{"formula": "Al1 B2 N2 P1", "sg": "I-4m2", "case": "ε_[100] = -3.6%, uniaxial", "xc": "PBEsol", "electron effective mass [mₑ]": 0.32}
{"formula": "Au1 Lu1 Te2", "sg": "P3m1", "xc": "r²SCAN+rVV10", "volumetric mass density [g/cm³]": 8.51, "formation energy ΔE_cp relative to the most competing phases [meV/atom]": 71, "cohesive energy of the solid [eV atom⁻¹]": 4.27}
{"formula": "hcp Cd", "case": "under 4 GPa pressure", "xc": "PBE+D4", "softest optical mode frequency at q = 0 (negative if unstable) [cm^-1]": 50.42}
{"formula": "Li2 S3 Si1", "sg": "Cmc21", "xc": "r²SCAN, of the electrons alone, at long wavelengths", "refractive index (RI)": 2.014, "birefringence": 0.092}
{"formula": "Ba1 O3 V1", "sg": "P63/mmc", "xc": "r²SCAN+U", "average volume per atom [Å^3/atom]": 13.8}
{"formula": "Ca1 Mn4 O9", "sg": "P4/n", "xc": "PBE+U", "average volume per atom [Å^3/atom]": 12.7}
{"formula": "As2 Ca1 Mn2", "sg": "P-3m1", "xc": "r²SCAN+rVV10", "formation enthalpy [eV atom⁻¹]": -0.91}
{"formula": "Al1 As3 In2", "sg": "P-3m1", "xc": "LDA", "density of states N(E) averaged over approximately E_F ± 0.2 eV [states/eV per atom]": 0.484, "Hill shear modulus [GPa]": 29.28, "Hill Young's modulus E_H [GPa]": 78.39, "elastic constant C11 [GPa]": 119.4, "elastic constant C12 [GPa]": 55.89, "elastic constant C13 [GPa]": 68.25}